Computed values

CeCoOs in Imma, orthorhombic, Mössbauer signal from 189Os nuclei
functional: r2SCAN
isomer shift against a source of ¹⁸⁹Ir (Os): -1.68 mm/s